Computed values

Sc3BC3 (P4/mmm, tetragonal), (110) facet, 11.7 Å film
functional: vdW-DF2
remark: doubtful: it includes the strain energy of another functional's geometry
surface energy per unit area: 1.07 J/m^2

Mn2Co2NiRhAl2 (P-4m2, tetragonal)
functional: r2SCAN + spin-orbit coupling
spin contribution to the magnetization: 1.10 T